At the PBE level, IrPS [No. 198] shows a conventional cell volume (12 atoms) of 184.3 Å³ and a volume per atom of 15.36 Å³. According to r2SCAN, Y2Ru3Ir [No. 194] has a cell volume (Z = 2) of 211.8 Å³. According to r2SCAN, Mn2NbTe4 [No. 12] has a unit cell volume (Z = 2) of 360.9 Å³. At the HISS level, TaHf6 [No. 139] shows a unit cell volume of 312.4 Å³ and a number of formula units Z of 2. At the r2SCAN level, Cr3Rh4 [No. 12] shows a unit cell volume of 191.0 Å³ and a number of formula units Z of 2. According to PBE, CdMnTe2 [No. 160] (remark: not the ground state) has a unit-cell volume (hexagonal axes, 12 atoms) of 409.0 Å³ and a volume per atom of 34.08 Å³. According to EAM (force field), AgAl6 [R-3m] has a unit-cell volume (hexagonal axes, Z = 3) of 349.1 Å³. According to PBE, 1T-TiS2 [P-3m1] has a volume of the conventional unit cell (Z = 1) of 66.27 Å³ and a volume per atom of 22.09 Å³.